{"compound": "magnesium cobalt bromide MgCoBr4", "space_group": "C2/m", "method": "r²SCAN+U+rVV10", "me* [mₑ]": 46.00}
{"compound": "hafnium tin platinum selenide HfSnPtSe6", "space_group": "R3", "method": "HSE06+D3(BJ)", "me* [mₑ]": 1.22}
{"compound": "Pb2V5O12", "space_group": "P2/c", "method": "r²SCAN+U", "me* [mₑ]": 9.30}
{"compound": "francium rhodium sulfide Fr2Rh3S4", "space_group": "Fmmm", "method": "r²SCAN+rVV10", "me* [mₑ]": 4.10}
{"compound": "rubidium lithium copper phosphide RbLiCuP", "space_group": "P2_1/m", "method": "HSE06 hybrid DFT", "me* [mₑ]": 0.36}
{"compound": "Na6H5F", "space_group": "C2/m", "method": "r2SCAN meta-GGA", "me* [mₑ]": 0.69}
{"compound": "K3AlS3", "space_group": "C2/m", "method": "r²SCAN+rVV10", "me* [mₑ]": 0.40}
{"compound": "HfZrS2Se2", "space_group": "C2/m", "system": "ultrathin sheet, 5 monolayers", "method": "HSE03", "me* [mₑ]": 0.45}
{"compound": "sodium iridium copper hydride Na2IrCuH6", "space_group": "P-3m1", "method": "r2SCAN meta-GGA", "me* [mₑ]": 0.54}
{"compound": "BaAu2SiTe3Se", "space_group": "P1", "method": "r2SCAN meta-GGA", "me* [mₑ]": 0.42}
{"compound": "Ta(NH3)3F5", "space_group": "P2_1/c", "method": "r²SCAN+rVV10", "me* [mₑ]": 14.00}
{"compound": "Ba2Ca2Cu3HgO8", "space_group": "P4/mmm", "method": "r2SCAN meta-GGA", "me* [mₑ]": 0.88}